Q: What does DFT (r2SCAN) give for Zn4GaAl4 in I4/mmm?
A: The electrons per atom (filled shells, Al 3p) is 2.5 and the band centre from the Fermi level (filled shells, Al 3p) is -4.53 eV.

Q: What does HSE06 with spin–orbit coupling give for n-type conduction in hexagonal Hf1 O9 Si3 Sr1 in P-6c2?
A: The Seebeck coefficient at 900 K (doping 1e+18 per cm³) is -549 μV/K, the Seebeck coefficient at 900 K (doping 1e+19 per cm³) is -352 μV/K and the Seebeck coefficient at 900 K (doping 1e+20 per cm³) is -169 μV/K.

Q: What does r²SCAN+D4 give for YSbS3 in P21/m?
A: The formation energy is -1.3 eV per atom.

Task: estimate the PBEsol with spin–orbit coupling result for hexagonal Si1 Ta2 V3 in P6_3/mmc.
Answer: superconducting gap 1.2 meV, gap spread 39 %, London penetration depth 77 nm, coherence length 27 nm, Sommerfeld coefficient with phonon enhancement 22 mJ/(K² mol of formula units) and states of both spins at Fermi level 0.88 per eV per atom

Q: What does DFT (r2SCAN) give for rhombohedral C1 Cu1 V2 in R-3m (on the lattice of V2RhC)?
A: The density of states within about 0.2 eV of the Fermi level is 0.737 states/eV per atom, the mean Fermi velocity is 2.907 10⁵ m/s, the Drude plasma energy (mean over directions) is 4.147 eV, the Drude plasma energy (in the basal plane) is 4.150 eV, the Drude plasma energy (along c) is 4.139 eV and the resistivity times mean free path, ρλ (mean over directions) is 9.679 10⁻¹⁶ Ω m².

Q: What does r²SCAN with spin–orbit coupling give for monoclinic Bi1 In1 O4 in P2/c (remark: The undoped crystal's own electrons and holes change the coefficient by 10 μV/K or more up to 10¹⁹ per cm³ at 300 K, up to 10²⁰ at 600 K and up to 10²¹ at 900 K, and the second set's often at heavier doping and lower temperature too. Those values, of which some even have their sign reversed, hang on the gap, and on giving electrons and holes the same relaxation time. r2SCAN usually makes a gap too narrow. HSE06 gives these bands a gap of 1.16 eV)?
A: The undoped conductivity over relaxation time (best conducting, 300 K) is 0.040 ×10¹⁸ per Ω m s, the undoped conductivity over relaxation time (best conducting, 600 K) is 1.1 ×10¹⁸ per Ω m s, the undoped conductivity over relaxation time (best conducting, 900 K) is 3.6 ×10¹⁸ per Ω m s, the undoped conductivity over relaxation time (second, 300 K) is 0.036 ×10¹⁸ per Ω m s, the undoped conductivity over relaxation time (second, 600 K) is 1.0 ×10¹⁸ per Ω m s and the undoped conductivity over relaxation time (second, 900 K) is 3.4 ×10¹⁸ per Ω m s.

Q: What does DFT (r2SCAN) give for La2Pd3ZnAs4 in P-4m2?
A: The interband ε2 (3 eV) is 13 and the interband ε2 (5 eV) is 8.1.

Task: estimate the r²SCAN+U result for a neutral O vacancy in triclinic Li2 Mn5 O16 Si5 in P1 (O-rich).
Answer: formation energy 5.2 eV

Task: estimate the HSE06 with spin–orbit coupling result for n-type conduction in rhombohedral Hf1 O6 Sr4 in R-3c.
Answer: highest power factor over relaxation time (300 K) 23 ×10¹⁰ W/(m K² s), highest power factor over relaxation time (600 K) 37 ×10¹⁰ W/(m K² s) and highest power factor over relaxation time (900 K) 40 ×10¹⁰ W/(m K² s)

Task: estimate the r²SCAN with HSE06 band edges result for the S self-interstitial in monoclinic Ga4 S7 Sn1 in Pc (remark: further charges may be stable).
Answer: zero phonon line (electron capture at charge +2) 2.12 eV, relaxation energy (electron capture at charge +2) 0.71 eV, mean phonon energy (electron capture at charge +2) 27 meV, lower bound on the Huang Rhys factor (electron capture at charge +2) 26.5, classical barrier to nonradiative capture (electron capture at charge +2) 0.69 eV and emission peak if radiative (electron capture at charge +2) 1.40 eV

Task: estimate the DFT (r2SCAN) result for SrMg2Ag2Ga2 in R-3m (remark: metallic, and in good metals electrons carry most of the heat).
Answer: bulk over shear modulus 1.98, longitudinal sound speed 3.81 km/s, transverse sound speed 2.09 km/s, mean sound speed 2.33 km/s, Debye temperature 247 K and minimum lattice thermal conductivity 0.56 W/(m K)

Q: What does r²SCAN+rVV10 give for ZnSe(110) with a ZnSnP2(110) overlayer (remark: not checked against measurements)?
A: The valence offset (film less substrate) is 0.49 eV and the conduction offset (film less substrate) is 0.00 eV.